{"compound": "Bi2Cu2ZrO4S2", "space_group": "I4/mmm", "method": "r2SCAN meta-GGA", "Cu quadrupolar coupling magnitude [MHz]": 4.71, "highest-frequency Cu NQR line [MHz]": 2.36, "electric field gradient V_zz at Zr [×10²¹ V/m²]": 1.68, "(V_xx − V_yy)/V_zz at the Zr site": 0.00, "Zr quadrupolar coupling magnitude [MHz]": 7.14, "highest-frequency Zr NQR line [MHz]": 2.14}
{"compound": "BaZnGaGe2", "space_group": "I-4m2", "method": "r2SCAN meta-GGA", "G-modulus [GPa]": 31.4, "Young's modulus [GPa]": 79.2, "Poisson coefficient": 0.26, "volumetric mass density [g/cc]": 6.19, "bulk modulus under hydrostatic loading [GPa]": 55.1, "universal anisotropy factor A_U": 0.54}